Computed values

At the r²SCAN level, Cs₂Al₂O(AsO₄)₂ [P-1, triclinic] shows a Froehlich coupling parameter of the electron polaron of 3.69, an Eb (electron polaron) of 134 meV, an electron effective mass including polaronic renormalisation of 1.1 mₑ and an average longitudinal optical (LO) phonon energy of 35 meV.

According to r²SCAN, CaAl₂SiN₄ [Pmn2₁, orthorhombic] has a Froehlich coupling parameter of the electron polaron of 0.947, an Eb (electron polaron) of 92 meV, an electron effective mass including polaronic renormalisation of 0.51 mₑ, a hole–LO-phonon Fröhlich coupling αh of 3.17 and an average longitudinal optical (LO) phonon energy of 95 meV.

At the r²SCAN level, CaBi4O9 [P2/c] shows a Froehlich coupling parameter of the electron polaron of 2.65, an Eb (electron polaron) of 129 meV, an electron effective mass including polaronic renormalisation of 2.3 mₑ, a hole–LO-phonon Fröhlich coupling αh of 3.55, a binding energy of the hole polaron of 175 meV and a m* (hole polaron) of 5.3 mₑ.

According to r²SCAN, Na₅InS₄ [P2₁/m, monoclinic] has a Froehlich coupling parameter of the electron polaron of 1.91, an Eb (electron polaron) of 59 meV, an electron effective mass including polaronic renormalisation of 0.44 mₑ, a hole–LO-phonon Fröhlich coupling αh of 3.58, a binding energy of the hole polaron of 114 meV and an average longitudinal optical (LO) phonon energy of 30 meV.